DFT results

* divanadium phosphide in Pmmn: r²SCAN conventional cell volume 76.26 Å³, number of formula units Z 2, volume per atom 12.71 Å³
* Ti6AlSiC4 in P-6m2: HSE volume of the unit cell (12 atoms) 145.8 Å³
* ZrSnH3 in Cmcm: GGA-PBE volume of the unit cell 239.7 Å³, number of atoms in the cell 20
* Bi2Po2Te in R-3m: r2SCAN+rVV10 conventional cell volume (hexagonal axes, 15 atoms) 542.2 Å³
* Ga2NP in P3m1: r2SCAN+D3(BJ)-ATM unit-cell volume (8 atoms) 117.5 Å³
* Ta5Pt in C2/m: N12 unit-cell volume 205.9 Å³, number of formula units Z 2
* Sc4In3N7 in C2/m: PET-OMat-S (machine-learned potential) cell volume V 341.0 Å³, number of formula units Z 2
* FeTeSe in Pmn21: WC unit-cell volume 109.5 Å³, number of formula units Z 2